Computed values

compound & symmetry & method & cell volume [Å³] & number of atoms in the cell \\
\hline
tetragonal dialuminum tritelluride (Al$_{2}$Te$_{3}$) & I4$_{1}$md & r²SCAN & 718.4 & 20 \\